Task: estimate the LAK result for orthorhombic Cr1 Ga2 O8 Te1 (space group Cmmm, no. 65) (remark: another spin order may be lower).
Answer: magnetic moment 2.00 μB/formula unit

Task: estimate the r2SCAN+rVV10 result for Cs4NpO5 (space group I4).
Answer: magnetic moment 0.00 μB/formula unit

Q: What does GGA-PBEsol give for rhombohedral Co1 Cu2 Ni1 (space group R-3m, no. 166) (remark: another spin order may be lower)?
A: The magnetic moment is 1.72 μB/formula unit.

Q: What does r2SCAN+rVV10 give for InGaCl6 (space group P312)?
A: The magnetic moment is 0.00 μB/formula unit.

Q: What does r2SCAN+SOC give for tetragonal Ba2 F2 Fe2 O1 Se2 (space group I4/mmm, no. 139) (remark: other calculations of this phase find no net moment)?
A: The magnetic moment is 8.00 μB/formula unit.

Q: What does HSEsol give for CaMg7Cd8Te4Se12 (space group P1)?
A: The magnetic moment is 0.00 μB/formula unit.

Task: estimate the r²SCAN result for tetragonal Mn2 Pd1 Zn1 (space group P4/mmm, no. 123) (remark: not the ground state).
Answer: magnetic moment 8.30 μB/formula unit

Task: estimate the r²SCAN result for CuBe2BTe4 (space group I-4).
Answer: magnetic moment 0.00 μB/formula unit